Simulation summary

| compound | symmetry | system | functional | remark | result |
|---|---|---|---|---|---|
| Mg2SnS4 | #62 | Sn_{Mg} defect, position 4a, x/a = 0, y/b = 0, z/c = 0 | r2SCAN with HSE06 band edges | further charges may be stable | free-to-bound emission linewidth at 300 K (electron capture in charge state +2) 0.41 eV |
| La2CuGaSe5 | Cmc21 | N on Se's site, site 4a at 0 0.29 0.03 | r2SCAN+rVV10 with HSE06 band edges | - | free-to-bound emission linewidth at 300 K (electron capture in charge state 0) 0.35 eV |
| Be5Te3Se2 | #119 | Co_{Be} defect, site multiplicity 4, Wyckoff letter e, coordinates 0 0 0.2 | r2SCAN with HSE06 band edges | further charges may be stable | emission linewidth at 300 K for hole capture by the -1 charge state 0.26 eV |
| baghdadite (Ca3ZrSi2O9) | - | N_{O} defect, site multiplicity 4, Wyckoff letter e, coordinates 0.38 0.61 0.73 | r2SCAN with HSE06 band edges | - | free-to-bound emission linewidth at 300 K (electron capture in charge state 0) 0.81 eV |
| CdI2-type hafnium disulfide | - | Ta_{Hf} defect | HSE06 | - | emission linewidth at 300 K for hole capture by the 0 charge state 0.32 eV |
| CaPdP2O7 | #74 | C_{O} defect, 16j site at (0.22, 0.14, 0.44) | r2SCAN with HSE06 band edges | further charges may be stable | emission linewidth at 300 K for hole capture by the -1 charge state 0.59 eV |
| B-Ta2O5 | C2/c | interstitial Si | r2SCAN with HSE06 band edges | further charges may be stable | emission linewidth at 300 K for hole capture by the +3 charge state 0.68 eV |
| RbMoO3(IO3) (rubidium molybdenyl iodate) | #33 | N_{O} defect, position 4a, x/a = 0.06, y/b = 0.52, z/c = 0.97 | r2SCAN with HSE06 band edges | further charges may be stable | free-to-bound emission linewidth at 300 K (electron capture in charge state 0) 0.69 eV |
| BaIn2Se4 | #70 | In_{Se} defect, Wyckoff position 32h (0.02, 0.09, 0.75) | r2SCAN+rVV10 with HSE06 band edges | further charges may be stable | free-to-bound emission linewidth at 300 K (electron capture in charge state +2) 0.35 eV |
| HT-clinoenstatite magnesium metasilicate | - | Ce_{Mg} defect, site multiplicity 4, Wyckoff letter e, coordinates 0 0.74 0.25 | r2SCAN with HSE06 band edges | further charges may be stable | free-to-bound emission linewidth at 300 K (electron capture in charge state +2) 0.72 eV |
| SrYF5 | #15 | Zr_{Y} defect | r2SCAN with HSE06 band edges | - | emission linewidth at 300 K for hole capture by the 0 charge state 0.78 eV |
| Bi2Mg4O9 | #165 | Bi_{Mg} defect, Wyckoff 4d, x = 1/3, y = 2/3, z = 0.02 | r2SCAN with HSE06 band edges | further charges may be stable | emission linewidth at 300 K for hole capture by the +2 charge state 0.53 eV |
| SrSc2S4 | #62 | S_{i} defect | r2SCAN with HSE06 band edges | further charges may be stable | emission linewidth at 300 K for hole capture by the -2 charge state 0.53 eV |
| WMoSe2S2 | #187 | V_{S} defect | r2SCAN+rVV10 with HSE06 band edges | further charges may be stable | emission linewidth at 300 K for hole capture by the -1 charge state 0.18 eV |
| Bi4Cu4S9 | #62 | V_{S} defect, multiplicity 4, Wyckoff letter c, fractional position 0.19, 0.25, 0.25 | r2SCAN with HSE06 band edges | further charges may be stable | emission linewidth at 300 K for hole capture by the -2 charge state 0.27 eV |
| BiVO4 | Pbcn | interstitial Bi | r2SCAN with HSE06 band edges | - | free-to-bound emission linewidth at 300 K (electron capture in charge state +5) 0.59 eV |